Calculated properties

Q: What does PET-OMAD-S (machine-learned potential) give for WMo [Pmm2]?
A: The cell volume V is 124.2 Å³ and the number of formula units Z is 4.

Task: estimate the GGA-PBEsol result for ramsdellite MnO₂ [No. 62] (remark: not the ground state).
Answer: cell volume V 119.3 Å³ and number of atoms in the cell 12

Task: estimate the PET-OMat-S (machine-learned potential) result for TiNbC [P3m1].
Answer: cell volume V (3 atoms) 41.27 Å³ and volume per atom 13.76 Å³

Q: What does r²SCAN give for SrGePN3 [R-3m]?
A: The cell volume V (hexagonal axes, Z = 6) is 554.8 Å³.

Task: estimate the r²SCAN result for orthorhombic Fe₃Pt₄Ni₄ [No. 71].
Answer: cell volume V 283.3 Å³ and number of atoms in the cell 22

Task: estimate the PBE0 result for wurtzite AlN.
Answer: cell volume V 41.48 Å³ and number of atoms in the cell 4

Task: estimate the r2SCAN+rVV10 result for tetragonal Sc₇Ru₆N₂ [No. 139].
Answer: cell volume V 444.0 Å³ and number of atoms in the cell 30

Q: What does r²SCAN give for orthorhombic Pd₂PtTe₂ [No. 72]?
A: The cell volume V (Z = 4) is 401.4 Å³.

Q: What does r²SCAN give for Be2Zn3S4Se [R3m]?
A: The cell volume V (hexagonal axes, Z = 3) is 543.2 Å³.

Q: What does r2SCAN+rVV10 give for KNaMg2H2F4 [P4/mmm]?
A: The cell volume V is 119.4 Å³ and the number of atoms in the cell is 10.

Task: estimate the r2SCAN+rVV10 result for monoclinic Tl₂ZrSnS₄ [No. 15].
Answer: cell volume V 793.9 Å³, number of atoms in the cell 32 and volume per atom 24.81 Å³

Task: estimate the PET-OMAD-S (machine-learned potential) result for cubic Au₃Ga [No. 221].
Answer: cell volume V (Z = 1) 66.81 Å³